{"formula": "orthorhombic Al1 As3 Ba3", "sg": "Cmce", "xc": "PBEsol", "unit cell volume [Å³]": 1776, "number of formula units Z": 8, "volume per atom [Å³]": 31.71}
{"formula": "rhombohedral Nb1 P3 Ta2", "sg": "R32", "xc": "PET-OMAD-S (machine-learned potential)", "unit cell volume (hexagonal axes, 18 atoms) [Å³]": 278.5}
{"formula": "rhombohedral I2 K1 Na1", "sg": "R-3m", "xc": "PBEsol", "unit cell volume (hexagonal axes) [Å³]": 450.2, "number of formula units Z": 3}
{"formula": "Sr2CoGaO5", "sg": "P1", "xc": "r2SCAN+U", "unit cell volume (18 atoms) [Å³]": 238.5, "volume per atom [Å³]": 13.25}
{"formula": "rhombohedral Al1 Ca2 Ni6 Si1", "sg": "R-3", "xc": "r2SCAN", "unit cell volume (hexagonal axes) [Å³]": 470.1, "number of formula units Z": 3, "volume per atom [Å³]": 15.67}
{"formula": "MnRhCoAl", "sg": "F-43m", "xc": "LDA", "unit cell volume (16 atoms) [Å³]": 191.0}
{"formula": "BaAg2GeTe4", "sg": "I222", "xc": "r2SCAN+rVV10", "unit cell volume (Z = 2) [Å³]": 511.4, "volume per atom [Å³]": 31.96}
{"formula": "tetragonal Al2 Mo1 Pt1", "sg": "P4/mmm", "xc": "PBEsol", "unit cell volume [Å³]": 57.78, "number of formula units Z": 1}
{"formula": "trigonal O2 Ti1", "sg": "P-3m1", "xc": "r2SCAN", "unit cell volume [Å³]": 36.45, "number of formula units Z": 1}
{"formula": "trigonal Cd1 O3 Zn2", "sg": "P3m1", "xc": "r2SCAN", "unit cell volume [Å³]": 159.5, "number of formula units Z": 2}
{"formula": "rhombohedral Ba2 Co1 Sn1", "sg": "R3m", "xc": "r2SCAN+rVV10", "unit cell volume (hexagonal axes) [Å³]": 491.2, "number of atoms in the cell": 12, "volume per atom [Å³]": 40.94}
{"formula": "tetragonal Pt5 S1 Sc1", "sg": "P4/mmm", "xc": "PBEsol", "unit cell volume [Å³]": 109.1, "number of atoms in the cell": 7, "volume per atom [Å³]": 15.58}
{"formula": "Pd5IrAg2", "sg": "P2/m", "xc": "HSE06", "unit cell volume (Z = 1) [Å³]": 122.3}
{"formula": "Rb2MnPdF6", "sg": "Fm-3m", "xc": "r2SCAN+U", "unit cell volume [Å³]": 619.6, "number of formula units Z": 4}
{"formula": "CaMg30VO32", "sg": "P4/mmm", "xc": "r2SCAN+U", "unit cell volume [Å³]": 606.7, "number of atoms in the cell": 64, "volume per atom [Å³]": 9.480}
{"formula": "orthorhombic Ba2 Ge1 Rh2 Si5", "sg": "Amm2", "xc": "MACE-MPA-0 (machine-learned potential)", "unit cell volume [Å³]": 403.3, "number of formula units Z": 2}